DFT results

cubic Li4InF7 (space group F-43m) by DFT-r2SCAN => computed band gap 6.6 eV
monoclinic PdPt2F9 (space group C2) by DFT-HSE06 => computed band gap 1.1 eV
tetragonal Sc2MgPd4Ga (space group P4/mmm) by DFT-r2SCAN => computed band gap 0.0 eV
monoclinic Y2MgCoO6 (space group P21/c) by r2SCAN+U => energy above hull 16 meV/atom, density 5.54 g/cm³
monoclinic In2Ge2O7, conduction-band electrons by HSE06+SOC => highest power factor over relaxation time (300 K) 2.2 ×10¹⁰ W/(m K² s), highest power factor over relaxation time (600 K) 6.1 ×10¹⁰ W/(m K² s), highest power factor over relaxation time (900 K) 11 ×10¹⁰ W/(m K² s)
cubic Mo3In (space group Pm-3n) by DFT-PBEsol => lowest optical phonon at the zone centre (negative if imaginary) 98.11 cm⁻¹
tetragonal Na4SnSe4 (space group P-421c) by r2SCAN+rVV10 => volume 26 Å³/atom
rhombohedral Mg2P2Se6 (space group R-3), valence-band holes by r2SCAN+SOC => Seebeck coefficient at 900 K (doping 1e+18 per cm³) 726 μV/K, Seebeck coefficient at 900 K (doping 1e+19 per cm³) 528 μV/K, Seebeck coefficient at 900 K (doping 1e+20 per cm³) 330 μV/K, Seebeck coefficient at 900 K (doping 1e+21 per cm³) 138 μV/K
Sr3Bi2O8 (space group R-3m), on the lattice of Sr3V2O8 by mTASK => computed smallest direct gap 2.801 eV
monoclinic SrCrN3 (space group P21/m) by DFT-r2SCAN => computed band gap 0.0 eV
tetragonal Ba5Bi3F (space group I4/mcm) by r2SCAN+SOC => valence spin splitting 0.00 meV, valence spin splitting coefficient α 0.00 eV Å, conduction spin splitting 0.00 meV, conduction spin splitting coefficient α 0.00 eV Å
monoclinic Au2GeP2 (space group C2/m) by DFT-r2SCAN => computed band gap with spin-orbit coupling 0.00 eV
tetragonal Ca2Pd5Zn2Sb (space group P4/mbm) by DFT-r2SCAN => unscreened plasma energy of free electrons 3.47 eV, least unscreened plasma energy over polarisations 2.73 eV, lowest plasmon 9.58 eV, plasmonic quality −ε1/ε2 at 633 nm 0.39, sunlight absorbed by an opaque piece 40 %, daylight through a 10 nm film 28 %
tetragonal ordered CdGe0.5Si0.5As2 (space group I-4), Sb_Ge center by r2SCAN+rVV10 with HSE06 band edges => transition level above valence band (+1/0) 1.00 eV, transition level below conduction band (+1/0) 0.01 eV
rhombohedral ordered Zn0.5Cd0.5CN2 (space group R-3m), (1+1) SL by PET-MAD-S 1.6 (machine-learned potential) => volume 12 Å³/atom
LiAgGa2S4 (space group I-4) by DFT-PBEsol => elastic constant C13 49.40 GPa, elastic constant C33 73.25 GPa, elastic constant C44 31.23 GPa, Poisson's ratio (Hill average) 0.328, longitudinal speed of sound in a polycrystal 4.730 km/s, transverse speed of sound in a polycrystal 2.392 km/s
tetragonal Pd7InTe2 (space group I4/mmm) by DFT-r2SCAN => reflectance (450 nm) 52 %, reflectance (550 nm) 59 %, reflectance (633 nm) 66 %, reflectance (650 nm) 67 %
rhombohedral Cu3TaTeSe3 (space group R3m) by DFT-r2SCAN => powder d 11.4 pm/V, largest d with pump and harmonic polarised alike 19.0 pm/V, Miller ratio 0.052 pm/V
tetragonal MnFeNi4Rh2 (space group P4/mmm) by DFT-r2SCAN => density 9.54 g/cm³, energy above competing phases 29 meV/atom, cohesive energy 4.83 eV/atom, states at Fermi level 0.70 per eV per atom
12R-Rb2LiFeF6 (space group R-3m) by r2SCAN+U => electrons per atom (filled shells, Rb 4p) 6.0, band centre from the valence band top (filled shells, Rb 4p) -7.44 eV, electrons per atom (filled shells, Fe 3d) 5.5, band centre from the valence band top (filled shells, Fe 3d) -5.15 eV, electrons per atom (filled shells, F 2p) 5.8, band centre from the valence band top (filled shells, F 2p) -2.11 eV
tetragonal SrCa2LaPd (space group P4/mmm) by DFT-r2SCAN => elastic constant (C11) 47.3 GPa, elastic constant (C12) 13.6 GPa, elastic constant (C13) 18.5 GPa, elastic constant (C33) 68.9 GPa, elastic constant (C44) 16.2 GPa, elastic constant (C66) 11.2 GPa
trigonal TiMo2CN2 (space group P3m1) by WC => density of states within about 0.2 eV of the Fermi level 0.390 states/eV per atom, spin polarisation near the Fermi level -7.77 %, largest spin moment on one atom 0.162 μB
TiIrZn2 (space group P21/m) by DFT-r2SCAN => resistivity times mean free path along worst axis 29.1 ×10⁻¹⁶ Ω m²
monoclinic Ba2SiF8 (space group C2/m) by DFT-r2SCAN => lowest optical phonon at the zone centre (negative if imaginary) 54.88 cm⁻¹, mean electronic relative permittivity 2.083, long-wavelength refractive index (mean over directions) 1.443
cubic MgMnIrPt (space group F-43m) by DFT-HSE06 (remark: not the ground state) => net magnetic moment 1.2 μB/atom
hexagonal Al2Cr3N6 (space group P6322) by DFT-r2SCAN => bulk modulus 257 GPa
monoclinic BaBiO3 (space group C2/m), +3.6% shear strain between [010] and [100] by BLYP => density of states within about 0.2 eV of the Fermi level 0.149 states/eV per atom, energy relative to the unstrained cell 2.656 meV/atom, shear stress 1.183 GPa
monoclinic Y2Cr4Co3C3 (space group C2/c) by DFT-r2SCAN => magnetisation 0.85 T, spin polarisation at Fermi level 7 %
hexagonal BiTa7O19 (space group P-6c2), Bi_i center by r2SCAN with HSE06 band edges (remark: further charges may be stable) => zero phonon line (hole capture at charge +1) 3.24 eV, relaxation energy (hole capture at charge +1) 1.16 eV, mean phonon energy (hole capture at charge +1) 45 meV, emission peak if radiative (hole capture at charge +1) 2.07 eV, emission width at 300 K (hole capture at charge +1) 0.64 eV
tetragonal Ti2Ag (space group I4/mmm), uniaxially strained by +0.75% along [100] by PBEsol+DMFT => computed band gap 0.0 eV
cubic Ba4AgSn3O12 (space group Im-3m) by DFT-r2SCAN => net magnetic moment 0.0 μB/atom
tetragonal CuZnF4 (space group I-4) by DFT-r2SCAN => net magnetic moment 0.2 μB/atom